Ca2CdMgS4 in P4/mmm, #123 by r²SCAN+rVV10 => M_tot 0.00 μB per formula unit
Hf2LuRu3Si3 in Ama2, #40 by r²SCAN+rVV10 => magnetic moment 0.00 μB/formula unit
Co6Ir in Cmcm, #63 by DFT (PBE) (remark: another spin order may be lower) => magnetic moment 10.34 μB/formula unit
F6KRu in R-3, #148 by DFT (PBEsol) (remark: other calculations of this phase find no net moment) => magnetic moment 3.00 μB per formula unit
BiCuO12Sr3Ti3 in Cc, #9 by DFT (r2SCAN) => total spin moment 0.00 μB/formula unit
BaIn4LaNi4 in P2/m, #10 by DFT (PBEsol) => magnetic moment 0.00 μB/formula unit
ilmenite-type KO3Sb by DFT (r2SCAN) => total spin moment 0.00 μB per formula unit
C12H12Br2CuN2 in C2/c by r²SCAN+rVV10 => net moment 1.00 μB/formula unit
CuIn2Mg2Pt in C2, #5 by DFT (PBE) => total spin moment 0.00 μB per formula unit
Ag2GeO3 in P2_12_12_1, #19 by DFT (r2SCAN) => total magnetic moment per formula unit 0.00 μB
Nb2NiO6 in P4_2/mnm, #136 by r²SCAN+U => total magnetic moment 0.00 μB/formula unit
O4PtRu in Cmmm, #65 by hybrid DFT (HSE06) (remark: other calculations of this phase find no net moment) => net magnetic moment 2.00 μB per formula unit
GaSe2 in P-1 by r²SCAN+rVV10 => magnetic moment per formula unit 0.00 μB
Hg2MnReO6 in Fm-3m by optB88-vdW (remark: not the ground state) => total spin moment 3.98 μB per formula unit
LuAlO3 in R-3 by DFT (r2SCAN) => magnetic moment 0.00 μB per formula unit
IrO6Sr3Zn in R-3c, #167 by DFT (PBEsol) (remark: another spin order may be lower) => total spin moment per formula unit 0.96 μB
C4NiSc3 in Immm, #71 by r²SCAN+rVV10 => magnetic moment 0.00 μB/formula unit
CsF6LaPb in P3, #143 by DFT (r2SCAN) => magnetic moment per formula unit 0.00 μB
Cu2NbO11Ta3 in Cc, #9 by r²SCAN+U => magnetic moment 0.00 μB/formula unit
CuNi3 in I4/mmm, #139 by DFT (PBEsol) => magnetic moment 1.48 μB/formula unit
LiCdCoF6 in C2/c by r²SCAN+U => net magnetic moment 0.00 μB per formula unit
Ge2K3O8U in P-3m1, #164 by r²SCAN+U => M_tot 0.00 μB per formula unit
O3RbTiTl in Cmcm, #63 by r²SCAN+rVV10 => net magnetic moment 0.00 μB per formula unit
AlO3Sc in R-3, #148 by hybrid DFT (HSE06) => net magnetic moment 0.00 μB/formula unit
MgMnO6PbZn in R3, #146 by r²SCAN+rVV10 (remark: another spin order may be lower) => total magnetic moment 2.97 μB per formula unit
ClPrTe in P4/nmm, #129 by hybrid DFT (HSE06) (remark: other calculations of this phase find no net moment) => magnetic moment 2.00 μB per formula unit
LuCo3Be2 in P6/mmm by DFT (r2SCAN) => total magnetic moment 3.58 μB per formula unit
KSb in P2_1/c, #14 by r²SCAN+rVV10 => total spin moment 0.00 μB per formula unit
Au7Ga3InO14Rh3 in P6_3, #173 by DFT (r2SCAN) => net moment per formula unit 0.00 μB
Nd2O5PdPt in P4_2/m, #84 by DFT (r2SCAN) (remark: 4f moments left out) => magnetic moment 0.00 μB per formula unit
HoMg2 in Fd-3m, #227 by PBEsol+SOC (remark: another spin order may be lower) => total spin moment 3.44 μB/formula unit
AuNiRu4 in P4/mmm, #123 by DFT (PBEsol) (remark: doubtful) => magnetic moment 0.46 μB/formula unit